Formula; Symmetry; Method; Unit-cell volume (hexagonal axes) [Å³]; Number of formula units Z
Sn2Si3C4Ge; No. 160; LDA; 416.9; 3